Crystal & Space group & Case & Method & Remark & Result & measured \\
\hline
MgAs4 & P4_12_12 & substitutional carbon impurity at the arsenic site (CAs), Wyckoff position 8b at (0.07, 0.68, 0.8) & r2SCAN with HSE06 band edges & - & ZPL (e⁻ capture at q = 0) 1.01 eV; Franck-Condon shift d_FC for capture of an electron by a center of charge 0 0.67 eV; average phonon energy for electron capture in charge state 0 12 meV; lower bound to the Huang-Rhys S factor for electron capture at a centre in charge state 0 54.9; classical NMP barrier (e⁻ capture, initial charge state 0) 0.04 eV & - \\
TlCu3S2 & P-3m1 & temperature: 900, bands: hse06, carriers: holes, doping: 19 & perturbation theory (r2SCAN) & - & optical dielectric constant (AMSET input) 7.4 & - \\
ThMoTe2O9 & C2/c & - & DFT-r2SCAN & - & shear elastic modulus 26 GPa; E-modulus 67 GPa & - \\
Ac4CoCl5 & Immm & - & DFT-r2SCAN & - & formation enthalpy -1.86 eV atom⁻¹ & - \\
Cu3GaSe4 & I-42m & - & DFT-r2SCAN & - & ε″ (interband, 0.5 eV) 27; ε″ (interband, 0.75 eV) 20; ε″ (interband, 1 eV) 6.9; ε″ (interband, 1.25 eV) 3.4; ε″ (interband, 1.5 eV) 1.4; ε″ (interband, 2 eV) 0.53 & - \\
Y3PSe2 & Immm & - & DFT-r2SCAN & - & C11 148 GPa; C12 26.0 GPa; C13 72.2 GPa; C22 214 GPa; C23 29.7 GPa; C33 137 GPa & - \\
Mg2VRh3 & Cmmm & - & DFT-r2SCAN & - & ε″ (interband, 0.5 eV) 65; ε″ (interband, 0.75 eV) 52; ε″ (interband, 1 eV) 38; ε″ (interband, 1.25 eV) 28; ε″ (interband, 1.5 eV) 29; ε″ (interband, 2 eV) 30 & - \\
YbGa2Al2 & I4/mmm & - & DFT-r2SCAN & - & CIELAB lightness L* 79; CIE 1976 a* coordinate 0.00; b* coordinate in CIELAB colour space -3; C*_ab 3 & - \\
Ir(111) on HfGeO4(001) & - & - & r2SCAN+rVV10 & - & separation between the metal and substrate slabs 2.02 Å & - \\
Ca3Ga2P4 & C2/c & antisite phosphorus on the gallium sublattice (PGa), at the defect's most favorable μ limit & r2SCAN with HSE06 band edges & further charges may be stable & defect formation enthalpy with the Fermi energy at midgap 1.86 eV & - \\
TbAsSe & Pnma & - & DFT-r2SCAN & - & density of states at the Fermi level 0.005 per eV per atom & - \\
TiV4Al5 & P4/mmm & - & DFT-r2SCAN & - & zz component of the Ti electric-field-gradient tensor in its principal axis system 2.79 ×10²¹ V/m²; EFG asymmetry parameter η at the Ti site 0.00; Ti quadrupolar coupling constant C_Q (absolute value) 16.7 MHz; highest Ti NQR frequency 3.57 MHz & - \\
CdTe & P6_422 & - & r2SCAN+rVV10 shifted to the HSE06 gap & - & n_o(589 nm) 3.41; n_c(589 nm) 3.71 & CdTe (F-43m): refractive index = 2.75 (below the absorption edge), refractive index = 2.67 (below the gap) \\
BaCu(CO3)F2 & P63/m & - & DFT-HSE06 & - & magnitude of the largest Cu magnetic moment within atomic spheres 0.80 Bohr magnetons & - \\
La8GeP5 & I-4 & - & r2SCAN+rVV10 & - & nearest-neighbour La–P distance 2.95 Å; nearest-neighbour La–Ge distance 3.05 Å & - \\
Ba2SrAl2As4 & C2/m & - & r2SCAN + SOC & The undoped crystal's own electrons and holes change the coefficient by 10 μV/K or more up to 10¹⁸ per cm³ at 600 K and up to 10¹⁹ at 900 K, and the second set's often at heavier doping and lower temperature too. Those values, of which some even have their sign reversed, hang on the gap, and on giving electrons and holes the same relaxation time. r2SCAN usually makes a gap too narrow. HSE06 gives these bands a gap of 0.76 eV & undoped electrical conductivity normalised by relaxation time τ (third principal axis, 300 K) 2.8e-05 ×10¹⁸ per Ω m s; undoped electrical conductivity normalised by relaxation time τ (third principal axis, 600 K) 0.012 ×10¹⁸ per Ω m s; undoped electrical conductivity normalised by relaxation time τ (third principal axis, 900 K) 0.11 ×10¹⁸ per Ω m s & - \\
USbSe & P4/nmm & - & r2SCAN+rVV10 & - & Bader partial charge averaged over U sites 1.71 e; Bader partial charge averaged over Sb sites -0.50 e; Bader partial charge averaged over Se sites -1.21 e & - \\
HfNbB2 & Amm2 & - & DFT-r2SCAN & - & C11 498 GPa; C12 126 GPa; C13 128 GPa; C22 450 GPa; C23 130 GPa; C33 387 GPa & - \\
WMoRh4 & C2/m & - & DFT-r2SCAN & - & calculated band gap including spin-orbit coupling 0.00 eV & - \\
Ta4CoGe & Cmme & - & DFT-r2SCAN & - & formation enthalpy -0.28 eV atom⁻¹ & - \\
Sr6As2PS & P21/c & - & r2SCAN+rVV10 & - & formation enthalpy -1.42 eV atom⁻¹ & - \\
Mg2ZnN2 & I4/mmm & antisite magnesium on the zinc sublattice (MgZn), μ_i fixed by the host's decomposition phases & r2SCAN with HSE06 band edges & further charges may be stable & defect formation energy of the 0 charge state for E_F at the valence band edge 1.39 eV & - \\
Ba2DyCu3O7 & Pmmm & - & DFT-HSE06 & 4f levels left out & calculated electronic band gap 0.00 eV & - \\
BaSc2Sb2O & P4/mmm & - & r2SCAN+rVV10 & metallic, and in good metals electrons carry most of the heat & electronic thermal conductivity at room temperature from the Wiedemann–Franz law (r2SCAN) 13 W/m·K; Pugh's ratio B/G 1.50; longitudinal acoustic velocity 4.56 km/s; transverse sound velocity 2.71 km/s; mean sound velocity v_m 3.00 km/s; Debye temperature θ_D 307 K; minimum lattice contribution to the thermal conductivity 0.65 W/m·K & - \\
KCu6P2 & P4/mmm & - & DFT-r2SCAN & - & 400–700 nm absorption cross section per volume of a sphere in water in the small-particle limit 23 μm²/μm³; 700–1350 nm absorption cross section per volume of a sphere in water in the small-particle limit 11 μm²/μm³ & - \\
ZnSn2O5 & Cmcm & wavelength: 355, thickness: 2000, diameter: 80, bias: 5, gap: HSE06, bands: semilocal, electron mobility: 20, permittivity: 40, shift: -0.38 & a photodiode's simulation (drift-diffusion from r2SCAN and HSE06, with an input set by hand) & with an input set by hand & PD bandwidth 1.10 GHz; QE (λ = 355 nm) 87 %; η × f_3dB 0.96 GHz; saturation current density J_sat 520.4 A/cm² & - \\
GaSnIrS2 & Cm & - & DFT-r2SCAN & - & largest squared electromechanical coupling factor for thickness-shear vibration 1.5 %; maximum effective transverse piezoelectric coefficient e_31,f 0.50 C m⁻²; maximum energy harvesting figure of merit 1.7 GPa & - \\
Ag2Cr2TiSe6 & P-31m & - & DFT-HSE06 & - & maximum local spin moment 3.106 Bohr magnetons & - \\
kuksite (Pb3Zn3(TeO6)(PO4)2) & - & - & DFT-r2SCAN & - & dE_g/dP 7.4 meV/GPa; calculated band gap volume deformation potential -0.64 eV; calculated volume deformation potential of the minimum direct band gap -1.99 eV; bulk modulus B 85.7 GPa & - \\
ZrCu2Al2 & P4/nmm & - & DFT-r2SCAN & - & formation enthalpy -0.37 eV atom⁻¹ & - \\
Hf4TiC5 & - & (100)-oriented slab, around 7 Å thick, {310} surface in the parent cubic setting, substitutional B on the outermost C sites & SOGGA & - & density of states within about 0.2 eV of the Fermi energy 0.243 states/eV per atom & - \\
Mg2ZrCu9 & R-3m & - & DFT-r2SCAN & - & ε′(633 nm) -14; absorptive part ε_2 of the complex permittivity for 633 nm light 14 & - \\